Calculated properties

Compound; Symmetry; Case; Method; Remark; Surface energy γ [J/m^2]
calcium manganese fluoride (CaMnF6); #12; (100) slab, d_slab = 11.7 Å; GGA-PBEsol; -; 0.29
GeSi2Sn(100) surface; #122; -; r²SCAN; -; 1.06
Zn2Zr3O8; P63mc; (10-10) surface; r²SCAN; -; 1.17
sodium palladium oxide (Na2Pd3O4); #71; (013) slab, NaO-terminated, with Pd beneath; r²SCAN; -; 0.98
α-Na2O3Pt(001) surface; #15; -; r²SCAN; -; 1.14
rhodium silver telluride (RhAgTe4); #10; (100) slab, d_slab = 20.5 Å; GGA-PBEsol; -; 0.34
scandium nickel silicide (ScNi2Si2); #139; (001) slab, terminated by a half-occupied layer of Sc, with Si beneath; r²SCAN; -; 1.98
barium copper sulfide (BaCu2S2); #14; (100) slab; r²SCAN; -; 0.42
Li3S2Se4Zr3(130) surface; #70; -; r²SCAN; -; 0.46
intermetallic HfPt2(100) surface; #139; d_slab = 8.6 Å; GGA-PBEsol; -; 2.32
CaSn2Te3; P-3m1; (10-10) surface, 7.7 Å film; GGA-PBEsol; -; 0.49
intermetallic Li2CuSn(331) surface; #216; -; r²SCAN; -; 0.82
lanthanum indium oxide (La2InO2); #139; (001) slab; r²SCAN; may be polar; 0.92
rock-salt AsTh(110) surface; -; AsTh-terminated, with AsTh beneath; r²SCAN+rVV10; -; 1.70
sodium mercury selenide (NaHgSe); #12; (010) slab, d_slab = 8.0 Å; r²SCAN; -; 0.25
thallium sulfide (Tl2S); #194; (0001) slab; r²SCAN+rVV10; -; 0.15
MgZn2-type BaMg2(11-22) surface; -; -; r²SCAN; -; 0.55
Ir2As2TeSe; P21; (201) surface; r²SCAN+rVV10; -; 1.72
cesium carbide (Cs2C2); #189; (11-20) slab; r²SCAN; -; 0.22
vanadium boride (V5B6); #65; (111) slab; r²SCAN; -; 3.34
magnesium platinum germanide (MgPtGe); #189; (20-21) slab; r²SCAN; -; 1.09
Li3AlSb2; Cmce; (221) surface; r²SCAN+rVV10; -; 0.48
indium gallium selenide (In7GaSe8); #186; (0001) slab; r²SCAN; -; 0.03
V5Ge; Cmmm; (010) surface, 18.4 Å film; r²SCAN; -; 3.18